Calculated properties

[r²SCAN with HSE06 band edges] BeCN₂ [I4̄2d, #122], Cu substitutional on Be: ZPL energy for electron capture by the 0 charge state = 3.52 eV, relaxation energy E_rel (electron capture, initial charge 0) = 0.49 eV, mean phonon energy ħω for electron capture at q = 0 = 118 meV, classical CC-diagram barrier to nonradiative electron trapping by a defect of charge 0 = 4.64 eV, PL band maximum ħω_max for radiative capture of a CBM electron in charge state 0 = 3.03 eV, PL FWHM (300 K, electron capture, initial charge 0) = 0.57 eV
[r²SCAN+rVV10 with HSE06 band edges] α-As2Te3 [C2/m], As vacancy, site 4i at 0.12 0 0.44 (remark: From another starting structure this defect rearranged the whole cell, so a lower form exists, its energies are upper limits, and its levels may be wrong): ZPL energy for electron capture by the -2 charge state = 0.58 eV
[r²SCAN with HSE06 band edges] LaTa₃O₉ [C2/m, #12], missing Ta atom, Wyckoff site 4i, x = 0.42, y = 0, z = 0.26 (remark: further charges may be stable): ZPL (h⁺ capture at q = -2) = 2.15 eV, Franck–Condon shift for hole capture at charge -2 = 1.30 eV, classical barrier for nonradiative hole capture in charge state -2 = 0.14 eV
[r²SCAN with HSE06 band edges] bismite (Bi₂O₃), missing Bi atom, Wyckoff position 4e at (0.02, 0.18, 0.36) (remark: further charges may be stable): ZPL energy for electron capture by the -1 charge state = 2.38 eV, relaxation energy E_rel (electron capture, initial charge -1) = 1.07 eV, mean phonon energy ħω for electron capture at q = -1 = 56 meV, classical CC-diagram barrier to nonradiative electron trapping by a defect of charge -1 = 0.40 eV, PL band maximum ħω_max for radiative capture of a CBM electron in charge state -1 = 1.31 eV, PL FWHM (300 K, electron capture, initial charge -1) = 0.65 eV
[HSE06 hybrid DFT] alpha-AgGaO2 [R-3m], Ga vacancy: ZPL energy for electron capture by the -2 charge state = 1.08 eV, relaxation energy E_rel (electron capture, initial charge -2) = 0.68 eV, mean phonon energy ħω for electron capture at q = -2 = 46 meV, lower bound on the Huang–Rhys factor S for electron capture in charge state -2 = 14.8, classical CC-diagram barrier to nonradiative electron trapping by a defect of charge -2 = 0.06 eV
[r²SCAN with HSE06 band edges] t-ZrO₂, Ru in an interstitial position (remark: further charges may be stable): ZPL energy for electron capture by the +3 charge state = 3.44 eV, relaxation energy E_rel (electron capture, initial charge +3) = 0.91 eV, mean phonon energy ħω for electron capture at q = +3 = 67 meV, lower bound on the Huang–Rhys factor S for electron capture in charge state +3 = 13.6, classical CC-diagram barrier to nonradiative electron trapping by a defect of charge +3 = 1.76 eV, PL band maximum ħω_max for radiative capture of a CBM electron in charge state +3 = 2.53 eV
[r²SCAN+rVV10 with HSE06 band edges] CdZn₂Te₃ [Cc, #9], F substitutional on Te, Wyck. 4a, frac. coords. 0.13 0.26 0.87: ZPL energy for electron capture by the 0 charge state = 1.30 eV, mean phonon energy ħω for electron capture at q = 0 = 9 meV, classical CC-diagram barrier to nonradiative electron trapping by a defect of charge 0 = 0.00 eV
[r²SCAN+rVV10 with HSE06 band edges] MgTe [F4̄3m, #216], Mg self-interstitial (remark: further charges may be stable): ZPL (h⁺ capture at q = +1) = 2.47 eV, Franck–Condon shift for hole capture at charge +1 = 0.78 eV, emission peak energy for radiative hole capture in charge state +1 = 1.70 eV, 300 K emission peak width (FWHM) for capture of a VBM hole by the +1 charge state = 0.48 eV
[r²SCAN+rVV10 with HSE06 band edges] As₂Se₃ [P1̄, #2], F substitutional on Se, Wyckoff site 2i, x = 0.32, y = 0.78, z = 0.89: ZPL (h⁺ capture at q = 0) = 1.01 eV, Franck–Condon shift for hole capture at charge 0 = 0.44 eV, average phonon energy ⟨ħω⟩ for hole trapping at a defect of charge 0 = 12 meV, lower bound on the electron–phonon coupling strength (Huang–Rhys S) for hole capture at defect charge 0 = 36.3, classical barrier for nonradiative hole capture in charge state 0 = 0.19 eV, emission peak energy for radiative hole capture in charge state 0 = 0.57 eV
[r²SCAN with HSE06 band edges] 4H-SiC, missing C atom, Wyck. 2a, frac. coords. 0 0 0.19: ZPL (h⁺ capture at q = +1) = 1.68 eV, Franck–Condon shift for hole capture at charge +1 = 0.65 eV, average phonon energy ⟨ħω⟩ for hole trapping at a defect of charge +1 = 58 meV, lower bound on the electron–phonon coupling strength (Huang–Rhys S) for hole capture at defect charge +1 = 11.3, classical barrier for nonradiative hole capture in charge state +1 = 0.41 eV, emission peak energy for radiative hole capture in charge state +1 = 1.03 eV
[r²SCAN with HSE06 band edges] OsSbSe [P2₁/c, #14], missing Os atom (remark: further charges may be stable): ZPL energy for electron capture by the 0 charge state = 0.91 eV, relaxation energy E_rel (electron capture, initial charge 0) = 0.12 eV, mean phonon energy ħω for electron capture at q = 0 = 20 meV, lower bound on the Huang–Rhys factor S for electron capture in charge state 0 = 5.8, classical CC-diagram barrier to nonradiative electron trapping by a defect of charge 0 = 1.32 eV, PL band maximum ħω_max for radiative capture of a CBM electron in charge state 0 = 0.79 eV
[r²SCAN with HSE06 band edges] Sr2ZnMoO6 [I4/m], F on O's site, site 8h at 0.22 0.3 0 (remark: further charges may be stable): ZPL (h⁺ capture at q = 0) = 3.04 eV, Franck–Condon shift for hole capture at charge 0 = 0.80 eV, average phonon energy ⟨ħω⟩ for hole trapping at a defect of charge 0 = 76 meV, lower bound on the electron–phonon coupling strength (Huang–Rhys S) for hole capture at defect charge 0 = 10.6, classical barrier for nonradiative hole capture in charge state 0 = 1.56 eV, emission peak energy for radiative hole capture in charge state 0 = 2.23 eV